cesium praseodymium sulfide (CsPrS₂) (R3̄m, no. 166), Cs-on-Pr antisite (Cs_{Pr}) by r²SCAN+rVV10 with HSE06 band edges (remark: further charges may be stable; 4f levels left out) => transition level above valence band (-1/-2) 1.09 eV, transition level below conduction band (-1/-2) 1.91 eV
GeKO₅P (Pna2₁, no. 33), missing K atom (v_{K}), site 4a at 0.11 0.19 0 by DFT-HSE06 (remark: further charges may be stable) => transition level above valence band (0/-1) 1.04 eV, transition level below conduction band (0/-1) 4.60 eV
Ga₂S₂Te (I4₁md, no. 109), Te-on-Ga antisite (Te_{Ga}) by DD-RSH-CAM (remark: further charges may be stable) => transition level above valence band (+3/+1) 0.30 eV, transition level below conduction band (+3/+1) 3.18 eV, transition level above valence band (+1/0) 1.14 eV, transition level below conduction band (+1/0) 2.35 eV, transition level above valence band (0/-1) 1.42 eV, transition level below conduction band (0/-1) 2.06 eV
vanadium oxide (V₂O₅) (Cmcm, no. 63), substitutional F on the O site (F_{O}), site 8f at 0 0.04 0.12 by DFT-HSE06 => transition level above valence band (+1/0) 2.48 eV, transition level below conduction band (+1/0) 1.22 eV
GeO₆SrTe (P312, no. 149), Ge-on-Te antisite (Ge_{Te}) by DFT-HSE06 => transition level above valence band (-1/-2) 2.32 eV, transition level below conduction band (-1/-2) 2.81 eV
Li2SrGeS4 (I-42m), S vacancy by r²SCAN with HSE06 band edges (remark: further charges may be stable) => transition level above valence band (+2/+1) 0.90 eV, transition level below conduction band (+2/+1) 2.34 eV, transition level above valence band (+1/0) 1.11 eV, transition level below conduction band (+1/0) 2.13 eV
indium telluride (InTe) (R3m, no. 160), missing Te atom (v_{Te}), site 3a at 0 0 0.49 by r²SCAN+rVV10 with HSE06 band edges (remark: further charges may be stable) => transition level above valence band (0/-2) 0.57 eV, transition level below conduction band (0/-2) 0.44 eV
BaS₃Te (Pnma, no. 62), substitutional La on the Ba site (La_{Ba}) by r²SCAN+rVV10 with HSE06 band edges (remark: further charges may be stable) => transition level above valence band (+1/-1) 1.79 eV, transition level below conduction band (+1/-1) 0.89 eV
wurtzite GaN (P63mc), Cd on Ga's site next to Mn on Ga's site by DFT-r2SCAN => transition level above valence band (+1/0) 0.80 eV, transition level above valence band (0/-1) 1.22 eV, transition level above valence band (-1/-2) 2.21 eV
2H-S₂Sn, substitutional Nb on the Sn site (Nb_{Sn}) by DFT-HSE06 => transition level above valence band (+1/0) 1.28 eV, transition level below conduction band (+1/0) 1.11 eV
sodium phosphide (NaP₁₅) (P1̄, no. 2), substitutional C on the P site (C_{P}), site 2i at 0.02 0.44 0.34 by DFT-HSE06 => transition level above valence band (0/-1) 0.51 eV, transition level below conduction band (0/-1) 1.54 eV
AgAsO₆Te (P3̄1c, no. 163), substitutional F on the O site (F_{O}) by r²SCAN with HSE06 band edges (remark: further charges may be stable) => transition level above valence band (+1/-1) 1.63 eV, transition level below conduction band (+1/-1) 0.48 eV
leiteite As₂O₄Zn, substitutional Ge on the As site (Ge_{As}), site 4e at 0.01 0.73 0.09 by r²SCAN+rVV10 with HSE06 band edges => transition level above valence band (+1/0) 2.03 eV, transition level below conduction band (+1/0) 2.82 eV, transition level above valence band (0/-1) 2.04 eV, transition level below conduction band (0/-1) 2.80 eV
tellurantimony (Sb₂Te₃), Te-on-Sb antisite (Te_{Sb}) by DFT-HSE06 (remark: further charges may be stable) => transition level above valence band (+1/-1) 0.09 eV, transition level below conduction band (+1/-1) 0.35 eV
aluminum selenide (Al₂Se₃) (Cc, no. 9), substitutional F on the Se site (F_{Se}), site 4a at 0.14 0.42 0.36 by DD-RSH-CAM => transition level above valence band (+1/-1) 2.45 eV, transition level below conduction band (+1/-1) 1.02 eV
B₂BaHfO₆ (R3̄c, no. 167), O self-interstitial (Oᵢ) by r²SCAN with HSE06 band edges (remark: further charges may be stable) => transition level above valence band (+1/0) 0.70 eV, transition level below conduction band (+1/0) 5.89 eV, transition level above valence band (0/-2) 2.17 eV, transition level below conduction band (0/-2) 4.43 eV